Calculated properties

## YNi2In (space group P63/mmc)
DFT (PBEsol) results
mean density of states in a window of roughly ±0.2 eV centred on E<sub>F</sub>: 0.701 states/eV per atom
G<sub>Hill</sub>: 40.29 GPa
Young's modulus (Voigt–Reuss–Hill average): 107.4 GPa
elastic tensor component C<sub>11</sub>: 173.8 GPa
elastic tensor component C<sub>12</sub>: 102.0 GPa
elastic tensor component C<sub>13</sub>: 75.76 GPa

## Ga<sub>5</sub>Rh<sub>3</sub>Mg<sub>2</sub> (space group C2/c)
r2SCAN meta-GGA results
volume: 15.8 A^3/atom

## AgCaAsO<sub>4</sub> (space group Cmcm)
HSE06 hybrid DFT results
computed minimum direct band gap: 4.131 eV

## ZrInCuSe<sub>3</sub> (space group Cmcm), antisite In on the Cu sublattice (In<sub>Cu</sub>)
HSE06 hybrid DFT results
remark: further charges may be stable
(+2/+1) charge transition level above the VBM: 0.79 eV
(+2/+1) charge transition level below the CBM: 0.00 eV
(+1/0) charge transition level above the VBM: 0.79 eV
donor ionization energy (+1/0): 0.00 eV

## Sr<sub>3</sub>P<sub>14</sub> (space group P2<sub>1</sub>/c), O-on-P substitution (O<sub>P</sub>), crystallographic site 4e, x/a = 0.25, y/b = 0.0, z/c = 0.68
DD-RSH-CAM results
(-2/-3) charge transition level above the VBM: 2.30 eV
(-2/-3) charge transition level below the CBM: 0.45 eV

## TiRb<sub>4</sub>O<sub>4</sub> (space group P-1)
HSE06 hybrid DFT results
computed bandgap energy: 4.31 eV

## Sc2Te3 (space group Immm), at 600 K
r2SCAN+rVV10 results
lattice contribution to the thermal conductivity: 2.5 W/m·K
phonon thermal conductivity of the isotopically pure crystal: 2.5 W/m·K
lattice thermal conductivity of a polycrystal with 100 nm grains: 1.8 W/m·K
lattice thermal diffusivity: 1.8 mm²/s
constant-volume heat capacity: 1.37 MJ/(m³ K)
mode-heat-capacity-weighted average anharmonic linewidth as a percentage of frequency: 4.7

## PtNi<sub>2</sub>Sc<sub>8</sub> (space group C2/m)
r2SCAN meta-GGA results
Sc–Ni nearest-neighbor distance: 2.50 Å
Sc–Pt nearest-neighbor distance: 2.78 Å

## B2 IrAl (space group Pm-3m)
TPSS results
mean density of states in a window of roughly ±0.4 eV centred on E<sub>F</sub>: 0.336 states/eV per atom

## Al<sub>4</sub>Zr<sub>2</sub>C<sub>5</sub> (space group R-3m)
r2SCAN meta-GGA results
plasma energy ħω_p: 2.3 eV
Fermi velocity v<sub>F</sub> (rms): 0.36 ×10⁶ m/s
ω<sub>log</sub>: 37 meV
Allen–Dynes root-mean-square phonon frequency ω<sub>2</sub>: 52 meV
electron-phonon coupling constant λ times mean square phonon energy: 770 meV²
phonon energy ħω where cumulative λ(ω) reaches λ/2: 42 meV

## AgBa<sub>2</sub>TeO<sub>6</sub> (space group I4/m)
r2SCAN meta-GGA results
tellurium 5p occupation number per atom: 1.2
normalized first moment of the occupied Te 5p projected density of states about the VBM: -5.38 eV
oxygen 2p occupation number per atom: 5.2
normalized first moment of the occupied O 2p projected density of states about the VBM: -2.25 eV

## RhSi<sub>3</sub>As<sub>2</sub> (space group P1)
r2SCAN meta-GGA results
volume: 18.0 A^3/atom

## Al<sub>6</sub>Co<sub>5</sub>Ru(010) (space group Cmmm), 6.0 Å thick film
HSE06 hybrid DFT results
E<sub>vac</sub> − E<sub>F</sub>: 4.66 eV

## MgPb3Sn2Te6 (space group P-1), S substituting for Te (next to 3 Pb and 3 Sn), 1 in 18
HSE06 hybrid DFT results
computed maximum bandgap in the neighbourhood of the Fermi energy: 1.052 eV
computed electronic gap between occupied and empty levels: 1.052 eV

## C<sub>14</sub>H<sub>18</sub>N<sub>2</sub>O<sub>5</sub> (space group P-1)
r2SCAN+rVV10 results
m<sub>e</sub>* (2° from [100]): 2.4 mₑ
effective electron mass at 4° to the b* axis: 4.3 mₑ

## CrF4 (space group C2/c), (310) surface, ending in F over F and 2 F
r2SCAN+U+rVV10 results
height of occupied surface states above the valence-band maximum (VBM): 0.88 eV
isotropic part of the surface stress tensor (positive for tension): -0.3 N/m